* monoclinic SnZr2MoS8 (C2/m, #12): BLYP electronic density of states near the Fermi level (within about 0.4 eV) 0.418 states/eV per atom
* monoclinic HfZr2TiTe8 (P2/m, #10), under 2 GPa: TM electronic density of states near the Fermi level (within about 0.4 eV) 0.366 states/eV per atom
* trigonal Sn2Re2Se5Te3 (P3m1, #156), under 6 GPa: vdW-DF-C09 (remark: doubtful: the average over energy may be far from the value at the Fermi level itself, and can even change the other way) electronic density of states near the Fermi level (within about 0.4 eV) 0.585 states/eV per atom
* NbTi5C6 (P-3m1), +3% uniaxial strain along [0001]: r2SCAN meta-GGA electronic density of states near the Fermi level (within about 0.4 eV) 0.209 states/eV per atom, strain energy Es 13.77 meV per atom, σ (uniaxial, tension positive) 14.05 GPa
* rhombohedral AgAl7 (R-3m, #166), neutral point defect V_Al (site 2 of 4), calculated in a cell of 32 atoms: HSE06 hybrid DFT electronic density of states near the Fermi level (within about 0.4 eV) 0.330 states/eV per atom
* orthorhombic Cr6FePd5 (Immm, #71): GGA-PBEsol (remark: doubtful) electronic density of states near the Fermi level (within about 0.4 eV) 1.052 states/eV per atom, spin polarisation of the electronic states near the Fermi level 28.66 %, highest spin moment of any atom 2.436 Bohr magnetons
* cubic La2AgPb (Fm-3m, #225): revTPSS (remark: doubtful: the average over energy may be far from the value at the Fermi level itself, and can even change the other way) electronic density of states near the Fermi level (within about 0.4 eV) 0.844 states/eV per atom
* orthorhombic YMnFeSi2 (F222, #22), under 3 GPa: r2SCAN meta-GGA electronic density of states near the Fermi level (within about 0.4 eV) 0.510 states/eV per atom, spin polarisation of the electronic states near the Fermi level -28.19 %, highest spin moment of any atom 2.468 Bohr magnetons
* orthorhombic Hf3Co2Ru2Si5 (Pmm2, #25): GGA-PBEsol electronic density of states near the Fermi level (within about 0.4 eV) 0.497 states/eV per atom
* tetragonal W4Ir5Zn (P4/mmm, #123): GGA-PBEsol electronic density of states near the Fermi level (within about 0.4 eV) 0.473 states/eV per atom
* rhombohedral Ba3Cu3Si2 (R-3m, #166), neutral point defect H_i, calculated in a cell of 32 atoms: HSE06 hybrid DFT electronic density of states near the Fermi level (within about 0.4 eV) 0.318 states/eV per atom
* Hf2TiV6Mn3 (Immm): r2SCAN-L electronic density of states near the Fermi level (within about 0.4 eV) 1.040 states/eV per atom